Calculations on SrCaZnBi2 (Cmc21) with r2SCAN+rVV10 yield a shear modulus of 24.5 GPa, a Young's modulus of 60.5 GPa, a Poisson ratio of 0.23, a density of 6.59 g/cm³, a hydrostatic bulk modulus of 36.4 GPa and a universal anisotropy index of 0.64.
With r²SCAN, we obtain for Zn4CoS5 (I-4) a shear modulus of 35 GPa and a Young's modulus of 92 GPa.